Simulation summary

| Compound | Symmetry | Case | Method | Remark | (+/0) thermodynamic transition level above the valence band edge [eV] | (+/0) thermodynamic transition level below the conduction band edge [eV] |
|---|---|---|---|---|---|---|
| C12H16CaK2N12O16 | C2/m | Ba on K's site | hybrid DFT (HSE06) | further charges may be stable | 5.60 | 0.61 |
| Sn2CdCaSe4 | P2/m, no. 10 | Sb-for-Sn substitution, at (x, y, z) = (0.5, 0, 0.5), Wyckoff 1g | hybrid DFT (HSE06) | - | 0.27 | 0.00 |